Simulation summary

1. NaBiO2 in P63/mmc: PET-OMat-S+D3(BJ) (machine-learned potential) unit cell volume (8 atoms) 151.6 Å³